Within r²SCAN+rVV10, GaSnO2 (Immm) is found to have a unit cell volume of 244.8 Å³, a number of atoms in the cell of 16 and a volume per atom of 15.30 Å³. VW2CN2 (P3m1) was studied in DFT-PBEsol, where its unit cell volume (Z = 1) equals 58.05 Å³. ZnOsTh (No. 74) was studied in r²SCAN+rVV10, where its unit cell volume (12 atoms) equals 223.1 Å³ and its volume per atom equals 18.59 Å³. Mo4Ru2SnSe8 (No. 2) was studied in r²SCAN+rVV10, where its unit cell volume equals 307.7 Å³ and its number of atoms in the cell equals 15. Within MACE-MPA-0 (machine-learned potential), Zr3SrBa2O9 (No. 194) is found to have a unit cell volume (30 atoms) of 473.6 Å³. Mg3HgO4 (No. 115) was studied in r²SCAN-L, where its unit cell volume equals 105.3 Å³, its number of formula units Z equals 1 and its volume per atom equals 13.16 Å³. Within DFT (r2SCAN), AlNb4C3 MAX phase is found to have a unit cell volume (Z = 2) of 207.5 Å³. Within DFT (r2SCAN), ZnGdSi (No. 194) is found to have a unit cell volume of 119.8 Å³, a number of atoms in the cell of 6 and a volume per atom of 19.96 Å³.